Within HSE06 + spin-orbit coupling, BiAs3S6 in P21/m is found to have an undoped Seebeck coefficient along the best-conducting direction at 600 K of -578 μV/K, an undoped Seebeck coefficient along the best-conducting direction at 900 K of -412 μV/K, a thermopower S at 600 K (undoped, direction of second-highest electrical conductivity) of -374 μV/K, a thermopower S at 900 K (undoped, direction of second-highest electrical conductivity) of -212 μV/K, an undoped Seebeck coefficient along the third-best conducting direction at 600 K of 524 μV/K and an undoped Seebeck coefficient along the third-best conducting direction at 900 K of 370 μV/K.
Within r²SCAN + spin-orbit coupling, half-Heusler SnPtTh (remark: The undoped crystal's own electrons and holes change the coefficient by 10 μV/K or more up to 10¹⁸ per cm³ at 600 K and up to 10¹⁹ at 900 K, and the second set's often at heavier doping and lower temperature too. Those values hang on the gap, and on giving electrons and holes the same relaxation time. HSE06 gives these bands a gap of 0.95 eV) is found to have a Seebeck coefficient at zero doping and T = 600 K of -17 μV/K and a Seebeck coefficient at zero doping and T = 900 K of -4 μV/K.
Within HSE06 + spin-orbit coupling, ScCuBaTeSe2 in Cmcm is found to have a Seebeck coefficient at zero doping and T = 600 K of 175 μV/K and a Seebeck coefficient at zero doping and T = 900 K of 98 μV/K.
half-Heusler lithium zinc arsenide was studied in HSE06 + spin-orbit coupling, where its Seebeck coefficient at zero doping and T = 900 K equals -215 μV/K.
Within HSE06 + spin-orbit coupling, LaAs2P in Pm is found to have an undoped Seebeck coefficient along the best-conducting direction at 300 K of 65 μV/K, an undoped Seebeck coefficient along the best-conducting direction at 600 K of 39 μV/K, an undoped Seebeck coefficient along the best-conducting direction at 900 K of -4 μV/K, a thermopower S at 300 K (undoped, direction of second-highest electrical conductivity) of -69 μV/K, a thermopower S at 600 K (undoped, direction of second-highest electrical conductivity) of -66 μV/K and a thermopower S at 900 K (undoped, direction of second-highest electrical conductivity) of -58 μV/K.
InGeSe in R-3m was studied in HSE06 + spin-orbit coupling, where its Seebeck coefficient at zero doping and T = 600 K equals -287 μV/K and its Seebeck coefficient at zero doping and T = 900 K equals -201 μV/K.
Within HSE06 + spin-orbit coupling, yttrium gallium carbide (Y3GaC) in Pm-3m is found to have a Seebeck coefficient at zero doping and T = 300 K of -33 μV/K, a Seebeck coefficient at zero doping and T = 600 K of -25 μV/K and a Seebeck coefficient at zero doping and T = 900 K of -14 μV/K.
cesium copper zirconium selenide (CsCuZrSe3) in Cmcm was studied in HSE06 + spin-orbit coupling, where its intrinsic Scc(600 K) equals 843 μV/K and its intrinsic Scc(900 K) equals 602 μV/K.
Zr2NiAs2 in P63/mmc was studied in r²SCAN + spin-orbit coupling (remark: The undoped crystal's own electrons and holes change the coefficient by 10 μV/K or more up to 10²¹ per cm³ at 300 K, up to 10²¹ at 600 K and up to 10²¹ at 900 K, and the second set's often at heavier doping and lower temperature too. Those values, of which some even have their sign reversed, hang on the overlap, and on giving electrons and holes the same relaxation time. r2SCAN can close a real gap. HSE06 gives these bands no gap), where its Seebeck coefficient at zero doping and T = 300 K equals -16 μV/K, its Seebeck coefficient at zero doping and T = 600 K equals -31 μV/K and its Seebeck coefficient at zero doping and T = 900 K equals -37 μV/K.
Within HSE06 + spin-orbit coupling, antimony selenide (Sb2Se3) in R-3c is found to have a Seebeck coefficient at zero doping and T = 300 K of -37 μV/K, a Seebeck coefficient at zero doping and T = 600 K of -22 μV/K and a Seebeck coefficient at zero doping and T = 900 K of -13 μV/K.
Within HSE06 + spin-orbit coupling, Zn5TeSe4 in R3m is found to have a Seebeck coefficient at zero doping and T = 600 K of -462 μV/K and a Seebeck coefficient at zero doping and T = 900 K of -345 μV/K.
Hf2Ni2AlSb in I-42d was studied in HSE06 + spin-orbit coupling, where its intrinsic Seebeck coefficient along the a axis at 300 K equals -541 μV/K, its intrinsic Seebeck coefficient along the a axis at 600 K equals -279 μV/K, its intrinsic Seebeck coefficient along the a axis at 900 K equals -223 μV/K, its intrinsic Scc(300 K) equals -166 μV/K, its intrinsic Scc(600 K) equals -292 μV/K and its intrinsic Scc(900 K) equals -265 μV/K.